Calculated properties

With r2SCAN, we obtain for Hf2PdCu3Al2 [P-4m2] a L* value of 73, a CIE a* of 4, a color parameter b* of 10 and a chroma (C*ab) of 11.